First-principles data

monazite neodymium phosphate
functional: HSE06
ε<sub>∞</sub>: 3.18
index of refraction: 1.78
birefringence Δn: 0.065
below-gap reflectance: 0.079
electronic dipole polarizability: 7.40 Å³ per formula unit
measured: refractive index 1.793 (monazite, at 589 nm, least principal value, natural mineral)